With PET-OMAD-S (machine-learned potential), we obtain for NbO2 (C2/m, monoclinic) a cell volume V (24 atoms) of 318.8 Å³ and a volume per atom of 13.28 Å³.